sodium chloride / DFT (PBEsol) / cell volume V 175.5 Å³ / number of formula units Z 4